{"formula": "NaBa2Ta3O9 (sodium barium tantalum oxide)", "sg": "P-3m1", "xc": "r2SCAN+rVV10", "volume [Å³ per atom]": 13.2}
{"formula": "chrome carbide", "sg": "Cmcm", "xc": "DFT-r2SCAN", "electrons per atom (filled shells, Cr 3d)": 5.0, "band centre from the Fermi level (filled shells, Cr 3d) [eV]": -2.94, "electrons per atom (filled shells, C 2p)": 3.3, "band centre from the Fermi level (filled shells, C 2p) [eV]": -5.03}
{"formula": "Hg2ZnS3", "sg": "Cmc21", "case": "interstitial H", "xc": "DD-RSH-CAM", "transition level above valence band (+1/0) [eV]": 1.59, "transition level below conduction band (+1/0) [eV]": 0.00}
{"formula": "AgPbF3 (silver lead fluoride)", "sg": "Pnma", "xc": "DFT-HSE06", "calculated least direct gap [eV]": 3.73}
{"formula": "tetragonal yttrium dicarbide", "xc": "DFT-r2SCAN", "plasma energy [eV]": 7.0, "root mean square Fermi speed [×10⁶ m/s]": 1.02, "states of both spins at Fermi level [per eV per atom]": 0.25, "electron phonon coupling lambda": 0.57, "transport electron phonon coupling": 0.68, "phonon energy below which half of the transport coupling lies [meV]": 16}
{"formula": "AcSiS3", "sg": "P21/c", "xc": "r2SCAN+rVV10", "distance to the next valence band [eV]": 0.20}
{"formula": "InSiTe3", "sg": "R-3", "case": "neutral vacant Si site, in the silicon-rich limit", "xc": "r2SCAN+rVV10", "formation energy [eV]": 1.98}
{"formula": "glassy Si0.82B0.18O1.14N0.51", "xc": "r2SCAN+rVV10", "remark": "a learned potential made the glass", "harmonic heat capacity (500 K) [J/(g K)]": 1.00, "harmonic heat capacity (600 K) [J/(g K)]": 1.08}
{"formula": "Pt8AgAu", "sg": "P2/m", "xc": "SevenNet-l3i5 (machine-learned potential)", "bulk modulus [GPa]": 211}
{"formula": "SnSe2/Bi2Se3 heterobilayer", "xc": "r2SCAN+rVV10 with HSE06 band edges", "remark": "this method failed a lab check: barrier for holes", "hole barrier from the lower sheet into the upper [eV]": 0.174}
{"formula": "Nb12PdAl3 intermetallic", "sg": "Pmmm", "xc": "DFT-r2SCAN", "reflectance (450 nm) [%]": 58, "reflectance (550 nm) [%]": 62, "reflectance (633 nm) [%]": 65, "reflectance (650 nm) [%]": 65}
{"formula": "CoFe5", "sg": "Amm2", "case": "+2.4% uniaxial strain along [100], other dimensions held", "xc": "DFT-PBEsol", "remark": "doubtful", "density of states within about 0.2 eV of the Fermi level [states/eV per atom]": 1.176, "spin polarisation near the Fermi level [%]": 5.85, "largest spin moment on one atom [μB]": 1.101, "energy relative to the unstrained cell [meV/atom]": 8.682, "uniaxial stress, positive in tension [GPa]": 11.24}
{"formula": "ZrZnInAl intermetallic", "sg": "Pmmm", "xc": "DFT-r2SCAN", "bulk modulus [GPa]": 104}
{"formula": "Cu2CdSn0.25Ge0.75Se4", "sg": "I-42m", "case": "random alloy", "xc": "DFT-r2SCAN", "mixing energy [meV/atom]": 1.6, "interaction parameter [eV per shared site]": 0.070, "density [g/cm³]": 5.66, "volume above Vegard's law [%]": 0.0}
{"formula": "Ni6Ge2Sb", "sg": "P-62m", "xc": "DFT-r2SCAN", "interband ε2 (0.5 eV)": 68, "interband ε2 (0.75 eV)": 34, "interband ε2 (1 eV)": 27, "interband ε2 (1.25 eV)": 32, "interband ε2 (1.5 eV)": 29, "interband ε2 (2 eV)": 16}
{"formula": "boron subphosphide", "sg": "R-3m", "xc": "DFT-r2SCAN", "rms displacement along one axis (B, 0 K) [pm]": 5.0, "rms displacement along one axis (B, 300 K) [pm]": 5.6, "rms displacement along one axis (P, 0 K) [pm]": 3.8, "rms displacement along one axis (P, 300 K) [pm]": 4.9}
{"formula": "La3ZrAl8 intermetallic", "sg": "R3m", "xc": "DFT-r2SCAN", "interband ε2 (3 eV)": 18, "interband ε2 (5 eV)": 9.0}
{"formula": "Cd2Sn2Sb3As", "sg": "C2", "xc": "r2SCAN + SOC", "remark": "The undoped crystal's own electrons and holes change the coefficient by 10 μV/K or more up to 10¹⁹ per cm³ at 300 K, up to 10¹⁹ at 600 K and up to 10²⁰ at 900 K, and the second set's often at heavier doping and lower temperature too. Those values, of which some even have their sign reversed, hang on the gap, and on giving electrons and holes the same relaxation time. r2SCAN usually makes a gap too narrow. HSE06 gives these bands a gap of 0.04 eV", "undoped conductivity over relaxation time (best conducting, 300 K) [×10¹⁸ per Ω m s]": 0.53, "undoped conductivity over relaxation time (best conducting, 600 K) [×10¹⁸ per Ω m s]": 1.5, "undoped conductivity over relaxation time (best conducting, 900 K) [×10¹⁸ per Ω m s]": 3.1, "undoped conductivity over relaxation time (second, 300 K) [×10¹⁸ per Ω m s]": 0.34, "undoped conductivity over relaxation time (second, 600 K) [×10¹⁸ per Ω m s]": 1.1, "undoped conductivity over relaxation time (second, 900 K) [×10¹⁸ per Ω m s]": 2.4}
{"formula": "Al2IrO6 (aluminum iridium oxide)", "sg": "P42/mnm", "case": "(100) facet, O (out of 3 O) termination above 2 O (out of 3 O) and Al2Ir", "xc": "DFT-r2SCAN", "tensile surface stress averaged over directions [N/m]": -0.3}
{"formula": "Sn2Ge4Te7", "sg": "R-3m", "xc": "r2SCAN+rVV10", "density [g/cm³]": 6.31, "hydrostatic bulk modulus [GPa]": 33.3, "longitudinal sound speed [km/s]": 2.91, "transverse sound speed [km/s]": 1.46, "mean sound speed [km/s]": 1.63, "Debye temperature [K]": 159}
{"formula": "Mg2Ir2Al intermetallic", "sg": "P4/mbm", "xc": "DFT-r2SCAN", "reflectance (450 nm) [%]": 48, "reflectance (550 nm) [%]": 58, "reflectance (633 nm) [%]": 54, "reflectance (650 nm) [%]": 53}
{"formula": "SrPbTi2O6 (strontium lead titanium oxide)", "sg": "I4mm", "case": "(100) facet", "xc": "r2SCAN+rVV10", "surface energy [J/m²]": 1.41}
{"formula": "Mg2AlB6", "sg": "Pbam", "xc": "DFT-r2SCAN", "reflectance (450 nm) [%]": 29, "reflectance (550 nm) [%]": 60, "reflectance (633 nm) [%]": 60, "reflectance (650 nm) [%]": 59}
{"formula": "TiV5", "sg": "C2/m", "case": "double counting: fixed, bands: pbesol, kelvin: 600", "xc": "PBEsol+DMFT at 600 K with a fixed double counting, paramagnetic", "paramagnet's gap by DMFT [eV]": 0.0, "mass enhancement by DMFT": 1.36, "electronic heat capacity coefficient γ by DMFT, per formula unit [mJ/(mol K²)]": 41.1, "paramagnet's largest lasting local moment along one axis by DMFT [μB]": 0.49, "largest instantaneous local moment along one axis by DMFT [μB]": 1.99}